Computed values

| formula | symmetry | theory | C16 [GPa] |
|---|---|---|---|
| Mg2SnSiAs4 | I-4 | r2SCAN+rVV10 | -0.8 |